DFT results

Q: What does PBEsol give for trigonal In₃AlP₃As (P3m1)?
A: The unit-cell volume is 197.9 Å³ and the number of formula units Z is 1.

Task: estimate the MACE-MPA-0 (machine-learned potential) result for tetragonal CdSnO₂ (I4̄2d).
Answer: unit cell volume 282.8 Å³ and number of formula units Z 4

Q: What does optPBE-vdW give for tetragonal Au₄Sc (I4/m)?
A: The unit-cell volume is 183.6 Å³ and the number of atoms in the cell is 10.

Task: estimate the BEEF-vdW result for tetragonal KGaTe₂ (I4̄2d).
Answer: cell volume V (16 atoms) 611.7 Å³

Q: What does r2SCAN give for cubic RhIrP (Fm3̄m)?
A: The conventional cell volume (Z = 32) is 1352 Å³.

Q: What does r2SCAN give for TiSiO4 (P2)?
A: The unit-cell volume is 293.1 Å³ and the number of atoms in the cell is 18.

Q: What does EAM (force field) give for orthorhombic TiAu₃ (Pmmn)?
A: The cell volume V (Z = 2) is 140.4 Å³.

Task: estimate the r2SCAN result for tetragonal Y₅BS₄ (I4/m).
Answer: unit cell volume 419.4 Å³, number of formula units Z 2 and volume per atom 20.97 Å³

Task: estimate the r2SCAN result for ErPtSb (F-43m).
Answer: cell volume V (Z = 4) 278.3 Å³

Q: What does rSCAN give for cubic Ca₂AuSb (Fm3̄m)?
A: The unit cell volume (Z = 4) is 421.5 Å³.

Q: What does PBEsol give for cubic silicon(IV) oxide (Ia3̄d)?
A: The conventional cell volume (144 atoms) is 2503 Å³ and the volume per atom is 17.38 Å³.

Q: What does PBEsol give for tetragonal Pb₂FeNbO₆ (P4/mmm)?
A: The cell volume (10 atoms) is 123.9 Å³.

Q: What does r2SCAN give for Si3B4 (P2/m)?
A: The unit-cell volume is 547.7 Å³ and the number of formula units Z is 6.

Task: estimate the PBEsol result for tetragonal PtLiZn (I4mm).
Answer: unit-cell volume 78.20 Å³ and number of formula units Z 2

Task: estimate the LDA result for antifluorite dimagnesium germanide (Fm3̄m).
Answer: cell volume V (12 atoms) 253.3 Å³ and volume per atom 21.11 Å³

Q: What does r2SCAN give for tetragonal TaPt₁₂In₃ (P4/mmm)?
A: The volume of the conventional unit cell (Z = 1) is 256.5 Å³.